First-principles data

Q: What does PBE0 give for substitutional sulfur on the oxygen site neighboring substitutional magnesium on the zinc site in zincite (ZnO) (remark: the host may rearrange around S_O(+2))?
A: The binding energy (positive if they attract) (Mg_Zn(0) + S_O(+2) → Mg_Zn–S_O(+2)) is -0.34 eV.

Q: What does r2SCAN give for La3NiGeS7 in P1?
A: The bulk modulus is 64 GPa.

Task: estimate the r2SCAN result for hydrogen in an interstitial position neighboring a vacant oxygen site in HfSiO₄ in I4₁/amd.
Answer: transition level above valence band (-1/-2) 5.14 eV and transition level above valence band (-2/-3) 5.64 eV

Q: What does r2SCAN give for La₃RhO₇ (lanthanum rhodium oxide) in Cmcm?
A: The shear modulus is 55 GPa and the Young's modulus is 143 GPa.